First-principles data

GaBr3 (P2_1/c, monoclinic); MS2; unit cell volume (Z = 4): 586.6 Å³
SnGdO (C2/m, monoclinic); HSE06 hybrid DFT; unit cell volume: 254.4 Å³; number of formula units Z: 4
ReTi (Pm-3m, cubic); r2SCAN meta-GGA; conventional cell volume (2 atoms): 29.90 Å³; volume per atom: 14.95 Å³
Cd2SSe (P3m1); PBE+D3; volume of the unit cell: 106.6 Å³; number of formula units Z: 1